Calculated properties

Compound  Symmetry  Theory  Remark  Result
AsSe$_{2}$  No. 5  r2SCAN+rVV10 shifted to the HSE06 gap  -  refractive index at long wavelengths 3.18; electronic permittivity 10.1; refractive index at 589 nm 3.89; birefringence at long wavelengths 0.566; birefringence at 589 nm 0.979; onset of direct absorption at 1 per μm 1.90 eV
Ca5Ga6O14  Cmc21  r2SCAN shifted to the HSE06 gap  -  refractive index at long wavelengths 1.75; electronic permittivity 3.08; refractive index at 589 nm 1.78; birefringence at long wavelengths 0.025; birefringence at 589 nm 0.026; Abbe number 43
CuO$_{7}$P$_{2}$Pb  No. 14  r2SCAN shifted to the HSE06 gap  -  refractive index at long wavelengths 1.78; electronic permittivity 3.16; refractive index at 589 nm 1.80; birefringence at long wavelengths 0.051; birefringence at 589 nm 0.061; Abbe number 41
Ba4Bi3F17  P1  r2SCAN shifted to the HSE06 gap  -  refractive index at long wavelengths 1.69; electronic permittivity 2.84; refractive index at 589 nm 1.70; birefringence at long wavelengths 0.004; birefringence at 589 nm 0.004; Abbe number 51
triclinic C6H7AuN4  #2  r2SCAN+rVV10 shifted to the HSE06 gap  -  refractive index at long wavelengths 1.77; electronic permittivity 3.12; refractive index at 589 nm 1.81; birefringence at long wavelengths 0.350; birefringence at 589 nm 0.374; Abbe number 28
ClCu$_{3}$S$_{3}$Te  No. 160  r2SCAN shifted to the HSE06 gap  -  refractive index at long wavelengths 2.80; electronic permittivity 7.85; refractive index at 589 nm 3.38; birefringence at long wavelengths 0.286; birefringence at 589 nm 0.700; onset of direct absorption at 1 per μm 1.97 eV
MnSb$_{2}$Te$_{4}$  No. 12  r2SCAN+rVV10 shifted to the HSE06 gap  -  refractive index at long wavelengths 4.45; electronic permittivity 19.8; refractive index at 589 nm 5.31; birefringence at long wavelengths 0.520; birefringence at 589 nm 1.121; onset of direct absorption at 1 per μm 1.22 eV
C9H15NO7  Cc  r2SCAN+rVV10 shifted to the HSE06 gap  -  refractive index at long wavelengths 1.60; electronic permittivity 2.55; refractive index at 589 nm 1.61; birefringence at long wavelengths 0.099; birefringence at 589 nm 0.104; Abbe number 65
CoKMnS$_{3}$  No. 11  r2SCAN shifted to the HSE06 gap  -  refractive index at long wavelengths 2.72; electronic permittivity 7.38; refractive index at 589 nm 2.84; birefringence at long wavelengths 0.786; birefringence at 589 nm 2.038; onset of direct absorption at 1 per μm 1.41 eV
As$_{2}$Na$_{2}$OTi$_{2}$  No. 139  r2SCAN shifted to the HSE06 gap  -  refractive index at long wavelengths 4.95; electronic permittivity 24.5; refractive index at 589 nm 2.78; birefringence at long wavelengths 2.359; birefringence at 589 nm 0.247; onset of direct absorption at 1 per μm 0.49 eV
Bi$_{2}$K$_{2}$O$_{6}$Pb  No. 12  r2SCAN shifted to the HSE06 gap  -  refractive index at long wavelengths 2.09; electronic permittivity 4.37; refractive index at 589 nm 2.19; birefringence at long wavelengths 0.245; birefringence at 589 nm 0.295; onset of direct absorption at 1 per μm 3.15 eV
Hf$_{2}$O$_{7}$Pm$_{2}$ pyrochlore  -  r2SCAN shifted to the HSE06 gap  4f levels left out  refractive index at long wavelengths 2.00; electronic permittivity 4.00; refractive index at 589 nm 2.03; Abbe number 45; onset of direct absorption at 1 per μm 6.19 eV; theoretical onset above band gap 0.82 eV